Ta8Pt (Fmmm) was studied in r²SCAN, where its Ta 5d electron count per atom (filled states) equals 4.0, its mean energy of the filled tantalum 5d states measured from the Fermi level equals -1.98 eV, its Pt 5d electron count per atom (filled states) equals 8.7 and its mean energy of the filled platinum 5d states measured from the Fermi level equals -4.56 eV.
tsumoite (BiTe) was studied in r2SCAN+rVV10, where its Bi 6s electron count per atom (filled states) equals 1.9, its mean energy of the filled bismuth 6s states measured from the Fermi level equals -11.25 eV, its Bi 6p electron count per atom (filled states) equals 2.8, its Te 5s electron count per atom (filled states) equals 1.9, its mean energy of the filled tellurium 5s states measured from the Fermi level equals -11.47 eV and its Te 5p electron count per atom (filled states) equals 4.3.
Within r²SCAN, V5Si2P (I4/mcm) is found to have a V 3d electron count per atom (filled states) of 4.1, a mean energy of the filled vanadium 3d states measured from the Fermi level of -2.29 eV, a Si 3p electron count per atom (filled states) of 3.0, a mean energy of the filled silicon 3p states measured from the Fermi level of -4.40 eV, a P 3p electron count per atom (filled states) of 3.8 and a mean energy of the filled phosphorus 3p states measured from the Fermi level of -5.07 eV.
Within r2SCAN+U, AgCu(SeO4)2 (P-1) is found to have an O 2p electron count per atom (filled states) of 4.9 and a centre of gravity of the occupied O 2p states with respect to the top of the valence band of -3.23 eV.